Simulation summary

compound & symmetry & method & result \\
\hline
MgSrZnN2 & I4mm & LDA & unit cell volume 154.0 Å³; number of formula units Z 2 \\
HgZn$_4$S$_3$Se$_2$ & Imm2 & Stillinger-Weber (force field) & volume of the conventional unit cell 441.5 Å³; number of atoms in the cell 20 \\
MgZn$_2$Se$_2$Te & P3m1 & HSE06 & unit cell volume (Z = 1) 157.7 Å³ \\
VMo$_2$N$_3$ & P$\bar{6}$m2 & PBE & volume of the unit cell (Z = 2) 116.3 Å³; volume per atom 9.692 Å³ \\